cubic Laves phase Al₂Ho by r²SCAN → average Bader charge of Ho 1.26 e, average Bader charge of Al -0.63 e
Ga₃IrTb (103) surface (space group Pnma) by r²SCAN → γ_surf 1.35 J m⁻²
Ga₄Au₃PtCa₂ (space group P4̄m2) by r²SCAN → optical dielectric constant (real part, 633 nm) -14, ε_2 at 633 nm 15
Al₂In₂SbAs₃ (space group P4̄m2), uniaxial [001] strain of -1.5% by HSE06 → calculated lowest direct bandgap 1.097 eV, strain energy 1.082 meV atom⁻¹, applied uniaxial stress (σ > 0 for tension) -0.843 GPa